Calculated properties

[r²SCAN] Mg4YPt5 [P4/mmm], neutral Pt vacancy (site 1 of 3), 40-atom cell, from the pure elements: formation enthalpy = 1.9 eV
[HSE06 with spin–orbit coupling] monoclinic CuAlTe2 [Pm]: Seebeck coefficient α at 900 K without doping = -100 μV K⁻¹
[r²SCAN] tetragonal ScCuOS [P4/nmm]: a-axis length = 3.633 Å, unit-cell edge length c = 8.261 Å, mass per unit volume = 4.770 g cm⁻³, average nearest-neighbor distance ⟨dNN⟩ = 2.237 Å
[r²SCAN] rhombohedral Sr2SeTe [R-3m]: calculated smallest direct gap = 2.828 eV
[r²SCAN] orthorhombic Sr4AlRuO8 [Cmmm], absolute temperature 600 K: κph ∥ a = 3.6 W m-1 K-1, κ_lat (b axis) = 3.2 W m-1 K-1, κ_lat (c axis) = 3.6 W m-1 K-1
[r²SCAN+U] orthorhombic MgCdNp2O8 [Cmmm]: average net Bader charge per Mg atom = 1.78 e, average net Bader charge per Cd atom = 1.41 e, average net Bader charge per Np atom = 2.85 e, average net Bader charge per O atom = -1.11 e
[r²SCAN] cubic perovskite BaNbO3, (110) surface plane, terminated by BaNbO over 2 O and, on the other side, terminated by 2 O over BaNbO: mean surface energy γ = 1.79 J/m², isotropic part of the mean tensile surface stress = -0.8 N/m
[r²SCAN] tetragonal WMo2Mn5B2 [P4/mbm]: μ0M = 0.075 T, degree of spin polarisation at the Fermi energy = 5 %
[r²SCAN+rVV10 with HSE06 band edges] Fd-3m Ca2Ta2O7(100) on Fm-3m RbCl(100): valence-band offset (Ca2Ta2O7 minus RbCl) = 0.53 eV, conduction-band offset (Ca2Ta2O7 minus RbCl) = -2.05 eV
[r²SCAN] PbPdP2O7 [Pnma]: bulk modulus B0 = 49 GPa
[HSE] hexagonal Zn7Sb [P-6m2]: calculated bandgap = 0.0 eV
[r²SCAN] wurtz-stannite Ag2HgGeS4 [Pmn21]: electronic contribution to the dielectric constant from r2SCAN = 7.38